With r²SCAN, we obtain for Y$_{2}$TcRh$_{5}$B$_{2}$ [No. 139] a unit-cell volume (Z = 2) of 294.8 Å³.
Calculations on Na2InVF6 [P1] with r²SCAN+U yield a volume of the conventional unit cell of 151.3 Å³ and a number of atoms in the cell of 10.
With r²SCAN, we obtain for ScZrRhAg [No. 129] a unit-cell volume of 149.7 Å³ and a number of atoms in the cell of 8.
Calculations on WNb [Cmm2] with PET-OMat-S (machine-learned potential) yield a cell volume (16 atoms) of 273.8 Å³ and a volume per atom of 17.12 Å³.
With r²SCAN, we obtain for Ti$_{2}$ZnSb$_{3}$ [No. 42] a unit cell volume of 503.8 Å³ and a number of formula units Z of 4.
Calculations on Ir2Si3S3 [R-3] with r²SCAN yield a unit-cell volume (hexagonal axes, Z = 12) of 1636 Å³.
Calculations on InGa$_{2}$Sb$_{3}$ [No. 119] with r²SCAN yield a conventional cell volume (Z = 2) of 371.2 Å³.
Calculations on PtNi$_{3}$GeSi$_{3}$ [No. 6] with r²SCAN yield a unit-cell volume (Z = 1) of 104.6 Å³.
Calculations on InSc$_{3}$O$_{6}$ [No. 8] with SevenNet-0 (machine-learned potential) yield a cell volume V (20 atoms) of 253.6 Å³.
Calculations on Cu$_{2}$Ru$_{3}$O$_{8}$ [No. 12] with r²SCAN yield a conventional cell volume of 280.3 Å³, a number of atoms in the cell of 26 and a volume per atom of 10.78 Å³.
With PBEsol, we obtain for silver(I) selenide [No. 224] a unit cell volume (Z = 2) of 174.9 Å³ and a volume per atom of 29.15 Å³.
Calculations on Ni$_{3}$Co$_{2}$Cu [No. 164] with r²SCAN+rVV10 yield a unit-cell volume of 65.42 Å³ and a number of atoms in the cell of 6.